Formula & Symmetry & experiment & Theory & Result \\
\hline
orthorhombic CuGe$_2$P$_3$ & Imm2, No. 44 & - & r2SCAN meta-GGA & mean linear thermal expansion (1000 K) 8.4 ppm/K; mean linear thermal expansion (1300 K) 8.5 ppm/K \\
rhombohedral elemental antimony & R$\bar{3}$m, No. 166 & linear thermal expansion coefficient = 11 10⁻⁶/K (rhombohedral, 298 K) & r²SCAN+rVV10 & mean linear thermal expansion (100 K) 11.0 ppm/K; mean linear thermal expansion (200 K) 11.8 ppm/K; mean linear thermal expansion (300 K) 12.0 ppm/K; mean linear thermal expansion (400 K) 12.0 ppm/K; mean linear thermal expansion (500 K) 11.9 ppm/K; mean linear thermal expansion (700 K) 11.9 ppm/K \\
cubic CdMg$_3$Te$_4$ & P$\bar{4}$3m, No. 215 & - & r²SCAN+rVV10 & mean linear thermal expansion (100 K) 1.0 ppm/K; mean linear thermal expansion (200 K) 4.0 ppm/K; mean linear thermal expansion (300 K) 4.8 ppm/K; mean linear thermal expansion (400 K) 5.2 ppm/K; mean linear thermal expansion (500 K) 5.3 ppm/K; mean linear thermal expansion (700 K) 5.5 ppm/K \\
CuBe2GaSe4 & I-42m & - & r2SCAN meta-GGA & mean linear thermal expansion (100 K) 3.6 ppm/K; mean linear thermal expansion (200 K) 7.2 ppm/K; mean linear thermal expansion (300 K) 8.7 ppm/K; mean linear thermal expansion (400 K) 9.4 ppm/K; mean linear thermal expansion (500 K) 9.7 ppm/K; mean linear thermal expansion (700 K) 10.1 ppm/K \\
hexagonal InLaPd & P$\bar{6}$2m, No. 189 & - & r2SCAN meta-GGA & mean linear thermal expansion (100 K) 12.4 ppm/K; mean linear thermal expansion (200 K) 14.1 ppm/K; mean linear thermal expansion (300 K) 14.4 ppm/K; mean linear thermal expansion (400 K) 14.6 ppm/K; mean linear thermal expansion (500 K) 14.7 ppm/K; mean linear thermal expansion (700 K) 14.8 ppm/K \\
tellurobismuthite (dibismuth tritelluride) & - & linear thermal expansion coefficient = 16 10⁻⁶/K (tetradymite, 300 K) & r²SCAN+rVV10 & mean linear thermal expansion (100 K) 12.0 ppm/K; mean linear thermal expansion (200 K) 13.1 ppm/K; mean linear thermal expansion (300 K) 13.3 ppm/K; mean linear thermal expansion (400 K) 13.4 ppm/K; mean linear thermal expansion (500 K) 13.4 ppm/K; mean linear thermal expansion (700 K) 13.4 ppm/K \\
Ni3Sn-type Mn$_3$Sn & - & - & r2SCAN meta-GGA & mean linear thermal expansion (1000 K) 17.2 ppm/K \\